{"compound": "Mg6Ga10Al", "space_group": "P-31m", "method": "DFT (r2SCAN)", "nearest-neighbour Ga–Ga distance [Å]": 2.77, "minimum magnesium–gallium bond distance d_min [Å]": 2.79, "minimum gallium–aluminum bond distance d_min [Å]": 2.89}
{"compound": "cubic Cr4Cu3SrO12", "space_group": "Im-3, No. 204", "method": "r²SCAN+U", "cell volume per atom [Å³/atom]": 9.7}
{"compound": "hexagonal BiBaRb", "space_group": "P6_3/mmc, No. 194", "method": "DFT (PBEsol)", "lowest optical-branch frequency at the BZ center (negative for an imaginary mode) [cm^-1]": 48.69}
{"compound": "Sc4CCl6", "space_group": "Pbam", "method": "DFT (r2SCAN)", "color coordinate L*": 56, "a* (CIELAB colour)": 1, "CIE b*": 19, "C* value in CIELAB color space": 20}
{"compound": "P4_2/nmc ZrO2(001)/R-3 SbI3(10-11) interface, lattice match 2", "method": "r²SCAN+rVV10", "work of separation [J/m2]": 0.360, "shortest interatomic distance across the interface [Å]": 2.32, "interface dipole [eV]": -0.0609}
{"compound": "Rb2Se2", "space_group": "P-62m", "method": "r²SCAN+rVV10 shifted to the HSE06 gap", "long-wavelength index of refraction": 1.88, "high-frequency dielectric constant ε_∞": 3.53, "n(589 nm)": 1.96, "long-wavelength birefringence": 0.323, "refractive-index anisotropy at 589 nm": 0.376, "photon energy hν at the 1 per micron onset of direct absorption [eV]": 3.92}
{"compound": "monoclinic Cu3Ca3Ge", "space_group": "C2/m, No. 12", "method": "DFT (r2SCAN)", "plasma frequency [eV]": 3.12, "r.m.s. Fermi speed [×10⁵ m/s]": 4.26, "figure of merit ρ_0λ [×10⁻¹⁶ Ω m²]": 23.3, "smallest intraband plasma frequency [eV]": 1.80, "highest plasma frequency ω_p in any direction [eV]": 3.83, "ρ × λ (best axis) [×10⁻¹⁶ Ω m²]": 15.0}
{"compound": "hexagonal AuCuSr2P2", "space_group": "P-6m2, No. 187", "method": "DFT (r2SCAN)", "ratio of bulk to shear moduli (K/G)": 1.69, "longitudinal sound velocity [km s⁻¹]": 4.50, "sound velocity v_T (shear mode) [km s⁻¹]": 2.59, "Debye sound velocity v_D [km s⁻¹]": 2.87, "T_D [K]": 305, "minimum lattice thermal conductivity [W/m-K]": 0.69}
{"compound": "r-BN", "space_group": "R3m, No. 160", "method": "r²SCAN+D4", "mass per unit volume [g/cm3]": 2.32, "energy relative to the most stable decomposition products [meV per atom]": -1227, "expt.": "density = 2.25 g/cm³ (rhombohedral)"}
{"compound": "AuPuI6", "space_group": "P-1", "method": "r²SCAN+rVV10", "per-atom electron population of the occupied Au(5d) states": 9.3, "occupied Au 5d band center relative to the valence band maximum [eV]": -4.53, "per-atom electron population of the occupied Pu(6d) states": 1.9, "per-atom electron population of the occupied Pu(5f) states": 5.4, "occupied Pu 5f band center relative to the valence band maximum [eV]": -0.66, "per-atom electron population of the occupied I(5p) states": 5.2}
{"compound": "monoclinic AuTeO4", "space_group": "P2_1/c, No. 14", "method": "DFT (r2SCAN)", "Te-site V_zz [×10²¹ V/m²]": -12.0, "η of the EFG at Te": 0.30}
{"compound": "Pb2AuO2I", "space_group": "R-3m", "method": "MACE-MPA-0 (machine-learned potential)", "remark": "without LO-TO splitting", "maximum zone-center phonon frequency (no LO-TO splitting) [cm^-1]": 498}
{"compound": "KAl2(PO4)2(OH)·4H2O", "space_group": "Pba2", "method": "r²SCAN+rVV10", "ratio of bulk to shear moduli (K/G)": 1.53, "longitudinal sound velocity [km s⁻¹]": 6.76, "sound velocity v_T (shear mode) [km s⁻¹]": 4.00, "Debye sound velocity v_D [km s⁻¹]": 4.43, "T_D [K]": 631, "minimum lattice thermal conductivity [W/m-K]": 1.9}
{"compound": "monoclinic ZnBaB2O5", "space_group": "C2, No. 5", "method": "DFT (r2SCAN)", "per-atom electron population of the occupied Ba(5p) states": 5.9, "occupied Ba 5p band center relative to the valence band maximum [eV]": -10.55, "per-atom electron population of the occupied Zn(3d) states": 9.9, "occupied Zn 3d band center relative to the valence band maximum [eV]": -4.32, "per-atom electron population of the occupied B(2p) states": 1.1, "occupied B 2p band center relative to the valence band maximum [eV]": -4.80}
{"compound": "RbGaSbH", "space_group": "P3m1", "system": "(11-20) surface, 6.5 Å film", "method": "r²SCAN+D4", "computed bandgap energy [eV]": 1.32}
{"compound": "rhombohedral Pt3MnO8", "space_group": "R-3m, No. 166", "method": "r²SCAN+rVV10", "modulus of elasticity in shear [GPa]": 51.7, "Young's modulus E [GPa]": 130, "Poisson ratio": 0.26, "mass per unit volume [g/cm3]": 9.27, "K [GPa]": 54.5, "elastic anisotropy index Aᵁ": 8.4}
{"compound": "tetragonal Ga6Ce", "space_group": "P4/nbm, No. 125", "method": "DFT (r2SCAN)", "nearest-neighbour Ga–Ga distance [Å]": 2.45, "minimum cerium–gallium bond distance d_min [Å]": 3.23}
{"compound": "SnGe10C3", "space_group": "Imm2", "method": "PET-MAD-S 1.6 (machine-learned potential)", "E_form [eV/atom]": 0.67}
{"compound": "GaGe2Si2As", "space_group": "P212121", "system": "(101) surface", "method": "DFT (r2SCAN)", "surface energy γ [J/m2]": 1.00}
{"compound": "orthorhombic Y5Si2Bi2", "space_group": "Cmce, No. 64", "method": "r²SCAN+rVV10", "Si-site V_zz [×10²¹ V/m²]": 2.22, "η of the EFG at Si": 0.21, "Bi-site V_zz [×10²¹ V/m²]": -8.72, "η of the EFG at Bi": 0.94, "Bi quadrupolar coupling constant C_Q (absolute value) [MHz]": 89.0, "highest-frequency Bi NQR line [MHz]": 13.7}
{"compound": "monoclinic GaAuLa2", "space_group": "P2_1/m, No. 11", "method": "DFT (r2SCAN)", "plasma frequency [eV]": 2.37, "r.m.s. Fermi speed [×10⁵ m/s]": 2.90, "figure of merit ρ_0λ [×10⁻¹⁶ Ω m²]": 28.1, "smallest intraband plasma frequency [eV]": 2.10, "highest plasma frequency ω_p in any direction [eV]": 2.80, "ρ × λ (best axis) [×10⁻¹⁶ Ω m²]": 21.2}
{"compound": "tetragonal Co2Zr2Ca", "space_group": "I4/mmm, No. 139", "method": "r²SCAN+rVV10", "E_form [eV/atom]": 0.05}
{"compound": "amorphous Al54Si46 oxide", "method": "DFT (r2SCAN)", "remark": "a learned potential made the glass", "formation energy per atom [eV/atom]": -2.998}
{"compound": "orthorhombic La5Si2Bi2", "space_group": "Cmce, No. 64", "method": "r²SCAN+rVV10", "per-atom electron population of the occupied Bi(6s) states": 1.6, "centroid of the occupied Bi 6s PDOS (E_F = 0) [eV]": -10.73, "per-atom electron population of the occupied Bi(6p) states": 3.6, "centroid of the occupied Bi 6p PDOS (E_F = 0) [eV]": -2.27}